Simulation summary

crystal & space group & case & method & result & experimental value \\
\hline
SbTeO3F & P21 & - & a learned potential, harmonic, at constant volume, on a structure that the potential relaxed and DFT didn't & lattice specific heat C$_{v}$ at 298 K (harmonic phonons, ML potential) 120.0 J/(mol K) & - \\
BaSnSbH & R3m & element: Ba & a learned potential, harmonic, at constant volume, on a structure that the potential relaxed and DFT didn't & lattice specific heat C$_{v}$ at 298 K (harmonic phonons, ML potential) 84.0 J/(mol K) & - \\
AlBAs$_{2}$ & R3m, no. 160 & - & DFT-PBEsol & softest optical mode frequency at q = 0 (negative if unstable) 84.69 cm-1; linear CTE α$_{avg}$ (300 K) 5.206 ppm/K; α$_{⊥c}$(300 K) 6.219 ppm/K; c-axis coefficient of thermal expansion (CTE) at room temperature 3.180 ppm/K; Grüneisen coefficient at a temperature of 300 K 0.746; isobaric heat capacity at room temperature 82.08 J/(mol K) & - \\
TeO$_{2}$ (tellurium dioxide) & P$\bar{4}$2$_{1}$m, no. 113 & - & r2SCAN+rVV10, harmonic & upper-to-lower edge frequency ratio of the lowest phonon band gap (r2SCAN, 1 if no gap) 1.06; DFT-r2SCAN zero point energy 60.9 meV per atom; lattice vibrational entropy (r2SCAN, T = 298 K) 74.1 J/(mol K) & TeO2 (P41212): standard entropy 69.89 J/(mol K) (298 K) \\
rock-salt calcium selenide (CaSe) & Fm$\bar{3}$m, no. 225 & - & DFT-PBEsol & linear CTE α$_{avg}$ (300 K) 14.70 ppm/K; Grüneisen coefficient at a temperature of 300 K 1.474; isobaric heat capacity at room temperature 48.48 J/(mol K); 298.15 K entropy 69.60 J/(mol K) & heat capacity 11.5 cal/(mol K) (298.15 K), standard entropy 69 J/(mol K) (cubic) \\
LaScAs$_{2}$ & P4/mmm, no. 123 & - & DFT-PBEsol & linear CTE α$_{avg}$ (300 K) 13.34 ppm/K; Grüneisen coefficient at a temperature of 300 K 1.872; isobaric heat capacity at room temperature 98.36 J/(mol K); 298.15 K entropy 147.32 J/(mol K) & - \\
NbW$_{3}$ & Fm$\bar{3}$m, no. 225 & - & PET-MAD, quasi-harmonic to first order, at constant pressure, on a structure that the potential relaxed and DFT didn't & molar heat capacity C$_{p}$ at room temperature using a machine-learning force field 95.6 J/(mol K) & - \\
Pb$_{2}$CdTe$_{3}$ & P$\bar{3}$m1, no. 164 & - & DFT-PBEsol & softest optical mode frequency at q = 0 (negative if unstable) 50.95 cm-1; linear CTE α$_{avg}$ (300 K) 19.54 ppm/K; Grüneisen coefficient at a temperature of 300 K 2.159; isobaric heat capacity at room temperature 153.60 J/(mol K); 298.15 K entropy 321.42 J/(mol K) & - \\
Rb$_{2}$CaVF$_{6}$ & Fm$\bar{3}$m, no. 225 & - & harmonic phonons (r2SCAN+U, with PBE+U's Born charges) & ω$_{upper}$/ω$_{lower}$ of the lowest-lying phonon gap (r2SCAN+U, 1 if none) 1.14; vibrational zero-point energy at the r2SCAN+U level 39.3 meV per atom; lattice vibrational entropy at 298 K from r²SCAN+U harmonic phonons 311 J/(mol K); phonon heat capacity at 298 K in the harmonic approximation (r2SCAN+U) 223 J/(mol K); octahedral tilt mode frequency (r2SCAN+U, negative if imaginary) 56 cm-1 & - \\
ZrNi$_{2}$P$_{2}$ & I4/mmm, no. 139 & - & PBEsol, harmonic & harmonic lattice entropy at 298 K from PBEsol phonons 133.5 J/(mol K); lowest cell-doubling zone-boundary phonon frequency from PBEsol (imaginary frequencies given as negative) 72 cm-1; PBEsol maximum zone-center phonon frequency without the nonanalytic term 455 cm-1; average phonon wavenumber in GGA-PBEsol 236 cm-1; E$_{ZPE}$ from PBEsol phonons 43.9 meV per atom; ratio of upper to lower edge frequency of the lowest phonon band gap (PBEsol, 1 if no gap) 1.15 & - \\
Ba$_{2}$AuCdPb$_{6}$ & Cm, no. 8 & element: Ba & a learned potential, harmonic, at constant volume, on a structure that the potential relaxed and DFT didn't & lattice specific heat C$_{v}$ at 298 K (harmonic phonons, ML potential) 247 J/(mol K) & - \\
cristobalite-type boron phosphate (BPO4) & I$\bar{4}$, no. 82 & - & PET-OMAD-S (machine-learned potential) & 298.15 K entropy 64.80 J/(mol K) & - \\
wurtzite beryllium sulfide (BeS) & - & - & DFT-PBE & 298.15 K entropy 30.60 J/(mol K) & BeS (F-43m): standard entropy 34 J/(mol K) (298 K) \\
delafossite copper aluminum oxide (CuAlO2) & R$\bar{3}$m, no. 166 & - & PET-OMAD-S (machine-learned potential) & softest optical mode frequency at q = 0 (negative if unstable) 142.6 cm-1; linear CTE α$_{avg}$ (300 K) 6.799 ppm/K; α$_{⊥c}$(300 K) 10.64 ppm/K; c-axis coefficient of thermal expansion (CTE) at room temperature -0.884 ppm/K; Grüneisen coefficient at a temperature of 300 K 1.174; isobaric heat capacity at room temperature 71.88 J/(mol K) & linear thermal expansion coefficient 4.1 10⁻⁶/K (delafossite, along c, 298 to 1273 K) \\
HfNi2Ga & Fm-3m & - & PET-OMAD-S (machine-learned potential) & softest optical mode frequency at q = 0 (negative if unstable) 118.5 cm-1; linear CTE α$_{avg}$ (300 K) 14.09 ppm/K; Grüneisen coefficient at a temperature of 300 K 2.333; isobaric heat capacity at room temperature 98.48 J/(mol K); 298.15 K entropy 150.24 J/(mol K) & - \\
Li$_{3}$BO$_{3}$ (lithium orthoborate) & R3m, no. 160 & - & PBEsol, harmonic, at constant volume & harmonic C$_{v}$(298 K) from PBEsol 113.4 J/(mol K) & - \\